Computed values

PBEsol predicts that Al3PSb2 (Imm2) (biaxially strained by +3% in the (001) plane) has a minimum optical phonon frequency ω_min at the Γ point (imaginary modes negative) of 66.97 1/cm, a mean phonon thermal conductivity κ_ph at a temperature of 300 K of 26.90 W m-1 K-1 and a lattice thermal conductivity (κ_xx + κ_yy + κ_zz)/3 at 300 K with one isotope per element of 27.52 W m-1 K-1.
PET-OMAD-S+D3(BJ) (machine-learned potential) predicts that In3GaP3As (Pm) has a minimum optical phonon frequency ω_min at the Γ point (imaginary modes negative) of 50.94 1/cm.
EAM (force field) predicts that TiAg (Pmma) has a minimum optical phonon frequency ω_min at the Γ point (imaginary modes negative) of 65.42 1/cm.
CHGNet 0.3.0 (machine-learned potential) gives B2 RuAl (Pm-3m) (-4.5% uniaxial strain along [111]) a minimum optical phonon frequency ω_min at the Γ point (imaginary modes negative) of 152.0 1/cm.
r2SCAN predicts that Mn4Pd8MgGaBi2 (C2/m) has a minimum optical phonon frequency ω_min at the Γ point (imaginary modes negative) of 43.94 1/cm.
SevenNet-l3i5 (machine-learned potential) predicts that VAg3 (Pm-3m) (on the lattice of VPd3) has a minimum optical phonon frequency ω_min at the Γ point (imaginary modes negative) of 127.5 1/cm.
PBEsol gives full-Heusler FeCo2Ga (biaxially strained by +2.4% in the (001) plane) a minimum optical phonon frequency ω_min at the Γ point (imaginary modes negative) of 203.8 1/cm.
PET-OMAD-S (machine-learned potential) predicts that Ta2Co (I4/mcm) (biaxially strained by -3% in the (001) plane) has a minimum optical phonon frequency ω_min at the Γ point (imaginary modes negative) of 101.3 1/cm.
HSE06+D3(BJ) predicts that ordered W0.25Mo0.75S2 (P-6m2) (+1.12% [1-100]/[0001] shear strain) has a minimum optical phonon frequency ω_min at the Γ point (imaginary modes negative) of 25.47 1/cm.
PBEsol gives Ag10InSn (C2/m) a minimum optical phonon frequency ω_min at the Γ point (imaginary modes negative) of 55.80 1/cm.
PET-OMAD-S (machine-learned potential) gives ordered Sn0.5Si0.5As (I-42d) a minimum optical phonon frequency ω_min at the Γ point (imaginary modes negative) of 34.21 1/cm.
MACE-MPA-0 (machine-learned potential) predicts that Mg2ZnSSe2 (Imm2) has a minimum optical phonon frequency ω_min at the Γ point (imaginary modes negative) of 71.79 1/cm.
r2SCAN+D3(BJ) gives ZnGa2GeO6 (P-3m1) a minimum optical phonon frequency ω_min at the Γ point (imaginary modes negative) of 43.41 1/cm, a mean phonon thermal conductivity κ_ph at a temperature of 300 K of 13.91 W m-1 K-1, a lattice thermal conductivity perpendicular to the c axis at 300 K of 19.94 W m-1 K-1 and a lattice thermal conductivity (κ_xx + κ_yy + κ_zz)/3 at 300 K with one isotope per element of 14.21 W m-1 K-1.
optB88-vdW predicts that zinc-blende BP (F-43m) (-2.4% uniaxial strain along [001]) has a minimum optical phonon frequency ω_min at the Γ point (imaginary modes negative) of 816.0 1/cm.
PBEsol gives rock-salt YN (Fm-3m) (+3.6% shear strain between [001] and [110]) a minimum optical phonon frequency ω_min at the Γ point (imaginary modes negative) of 177.5 1/cm.
PBEsol predicts that Ta3V2CN4 (P-6m2) has a minimum optical phonon frequency ω_min at the Γ point (imaginary modes negative) of 91.57 1/cm, a phonon-limited basal-plane resistivity at 300 K of 22.43 μΩ·cm, a 300 K lattice-scattering resistivity along c of 212.6 μΩ·cm, an electron-phonon coupling constant λ of 0.248 and an electron mean free path λ (300 K) of 6.216 nm.